Computed values

yttrium indium oxide (Y3InO6) (Ia-3, #206)
functional: r2SCAN
formation energy: -3.3 eV per atom

Sc2Zr3Pt3 (P63/mcm)
functional: r2SCAN
formation energy: -1.0 eV per atom

CsNaH2S2 (I4/m, #87)
functional: r2SCAN
formation energy: -0.9 eV per atom

HfAuTl (F-43m)
functional: r2SCAN
formation energy: -0.2 eV per atom

Y2CBr2 (R-3m, #166)
functional: r2SCAN+rVV10
formation energy: -1.6 eV per atom

scandium aluminum nitride (ScAl3N4) (Pmn21, #31)
functional: r2SCAN
formation energy: -1.7 eV per atom

yttrium iron carbide (YFeC) (P42/mmc, #131)
functional: r2SCAN
formation energy: -0.3 eV per atom

strontium metaniobate (R3, #146)
functional: r2SCAN
formation energy: -3.1 eV per atom

Sr4AlSbO8 (C2/m)
functional: PBEsol
remark: doubtful: it includes the strain energy of another functional's geometry
formation energy: -2.7 eV per atom

tetragonal molybdenum(IV) oxide
functional: PW91
remark: doubtful: it includes the strain energy of another functional's geometry
formation energy: -1.8 eV per atom
experiment: formation enthalpy -130 kcal/mol (tetragonal, TiO2 type, 298 K)

actinium cobalt neptunium oxide (Ac2CoNpO7) (Imma, #74)
functional: r2SCAN
formation energy: -3.0 eV per atom

copper sulfide (Cu3S2) (Im-3, #204)
functional: r2SCAN
formation energy: -0.1 eV per atom

Zr4PSBr4 (Pm, #6)
functional: LDA
formation energy: -1.5 eV per atom

rhombohedral potassium iodate (R3m, #160)
functional: HSE06
formation energy: -0.8 eV per atom
experiment: KIO3 (P1): formation enthalpy -508.4 kJ/mol (298 K)

Pb2CdSTe2 (P-3m1, #164)
functional: PBEsol
formation energy: -0.4 eV per atom

silver cobalt fluoride (AgCoF5) (C2/c, #15)
functional: r2SCAN+U
formation energy: -1.7 eV per atom